## Sc2TaC2 in P-3m1, spin-orbit: if heavy
the Boltzmann equation for a metal (on r2SCAN's electron-phonon coupling, with PBEsol's spin-orbit correction) results
phonon-limited resistivity at 300 K in r2SCAN, with any correction for spin-orbit coupling: 17.12 μΩ cm
phonon-limited resistivity at 300 K along the best direction in r2SCAN, with any correction for spin-orbit coupling: 12.41 μΩ cm
ratio of the highest to the lowest resistivity by direction in r2SCAN, with any correction for spin-orbit coupling: 5.75
mean free path of electrons at 300 K in r2SCAN, with any correction for spin-orbit coupling: 10.7 nm
Drude lifetime of the electrons at 300 K in r2SCAN, with any correction for spin-orbit coupling: 17.9 fs
resistivity at 300 K of a square wire 8 nm wide in r2SCAN, with any correction for spin-orbit coupling: 24.5 μΩ cm

## tetragonal Cu8Al in I4/mmm, spin-orbit: if heavy
phonons alone in r2SCAN, at 300 K results
phonon-limited resistivity at 300 K in r2SCAN, with any correction for spin-orbit coupling: 3.29 μΩ cm
mean free path of electrons at 300 K in r2SCAN, with any correction for spin-orbit coupling: 24.3 nm